Au2ZnSnSeTe3 (Cm) | GGA-PBEsol | unit-cell volume (16 atoms): 471.9 Å³
Zr-Rh-Pd-Al compound ZrRhPdAl (I-4m2) | GGA-PBEsol | unit-cell volume (8 atoms): 125.8 Å³ | volume per atom: 15.73 Å³